Simulation summary

compound & symmetry & case & observed & functional & remark & result \\
\hline
Co2Zn & I4/mmm & - & - & r2SCAN & - & R at λ = 450 nm 55 %; R at λ = 550 nm 68 %; R at λ = 633 nm 67 %; R at λ = 650 nm 65 % \\
In2AlN3 & Cmc21 & - & - & r²SCAN + SOC & - & undoped Seebeck coefficient at 900 K in the density-of-states scattering model -711 μV/K \\
K₂UO₄(001) & I4/mmm & - & - & r2SCAN & - & specific surface energy 0.23 J m-2 \\
HfTaNb₂ & Fm3̄m & - & - & r2SCAN & - & density of states at the Fermi level 1.67 per eV per atom \\
La₂IrZn₂ & C2/m & - & - & r2SCAN & - & mean atomic volume 23.8 Å3/atom \\
Be₂Zn₃Se₃TeS & Cm & - & - & PBEsol & - & hole effective mass m_h* harmonically averaged over directions 0.312 m_0; VRH shear modulus G 36.15 GPa; Young's modulus (Voigt–Reuss–Hill average) 92.30 GPa; Voigt-Reuss-Hill Poisson ratio ν_VRH 0.276; longitudinal wave speed c_L in a polycrystal 4.850 km s⁻¹ \\
V₂O₅ & Pmmn & - & electronic permittivity = 4 & HSE06 & - & clamped-ion dielectric permittivity ε(∞) 3.97; frequency of the softest optical mode at the Brillouin-zone center 55 cm⁻¹; wavenumber of the highest vibrational mode at the Brillouin zone center with TO–LO splitting 1174 cm⁻¹; largest principal component of the Born dynamical charge on vanadium 6.28 e; highest principal index of refraction 2.16 \\
MoTe₂ & P6̄m2 & conduction electrons & - & HSE06 + SOC & - & 900 K Seebeck coefficient when doped to 1e+18 carriers per cubic centimeter -701 μV/K; 900 K Seebeck coefficient when doped to 1e+19 carriers per cubic centimeter -546 μV/K; 900 K Seebeck coefficient when doped to 1e+20 carriers per cubic centimeter -350 μV/K; 900 K Seebeck coefficient when doped to 1e+21 carriers per cubic centimeter -166 μV/K \\
AlSiTe & R3̄m & temperature: 600 K & - & r²SCAN+rVV10 & - & a-axis lattice thermal conductivity 14 W/(m·K); LTC along the b-axis 14 W/(m·K); lattice part of the thermal conductivity along c 1.1 W/(m·K) \\
SmCuOTe & P4/nmm & - & - & r2SCAN & 4f levels left out & convex hull distance ΔE_hull 30 meV/atom; mass density 7.69 g/cm^3; E_form (SOC) -2.003 eV atom⁻¹ \\
CsSc₃F₁₀ & Pmma & - & - & r2SCAN & - & convex hull distance ΔE_hull 0.0 meV/atom; energy of cohesion 5.66 eV atom⁻¹; mass density 3.66 g/cm^3 \\
Mg₂WO₅ & Cmcm & conduction electrons & - & HSE06 + SOC & - & 600 K Seebeck coefficient when doped to 1e+18 carriers per cubic centimeter -642 μV/K; 600 K Seebeck coefficient when doped to 1e+19 carriers per cubic centimeter -445 μV/K; 600 K Seebeck coefficient when doped to 1e+20 carriers per cubic centimeter -252 μV/K; 600 K Seebeck coefficient when doped to 1e+21 carriers per cubic centimeter -95 μV/K \\
PbY₆O₁₂ & P1̄ & - & - & r2SCAN & - & net magnetic moment μ 0.05 μB per atom \\
HfZr₃Se₆Te₂ & P3m1 & P_{Se} center (site 2 of 6), site fraction 1/18 & - & r²SCAN+D3(BJ) & - & substitution energy 1.58 eV \\
Ba4Nb2O9 & P63/m & (0001) surface, ending in half a plane of Ba over 3 O & - & r2SCAN & - & half the trace of the surface stress tensor (tensile positive) 0.3 N/m \\
TlSbTe2 & R-3m & at 300 K & - & r²SCAN+rVV10 & - & frequency at 50% cumulative lattice thermal conductivity for 100 nm grains 32 cm⁻¹; frequency at 90% cumulative lattice thermal conductivity for 100 nm grains 105 cm⁻¹ \\